DFT results

## NaTl2RhF6 (space group Fm-3m)
DFT-r2SCAN results
Tl 6s orbital occupancy per atom: 1.9
Tl 6s-band center vs. VBM (occupied states): -2.94 eV
Tl 6p orbital occupancy per atom: 0.4
Tl 6p-band center vs. VBM (occupied states): -4.23 eV
Rh 4d orbital occupancy per atom: 7.1
Rh 4d-band center vs. VBM (occupied states): -1.83 eV

## orthorhombic perovskite PrRhO3, at 600 K
DFT-r2SCAN results
cutoff frequency for 50% of the phonon heat transport in 100 nm grains: 82 1/cm
cutoff frequency for 90% of the phonon heat transport in 100 nm grains: 236 1/cm